Calculated properties

| compound | space group | functional | ΔH_f [eV per atom] |
|---|---|---|---|
| Cu1 Li1 O4 Sr2 | P4/mmm, #123 | N12 | -1.84 |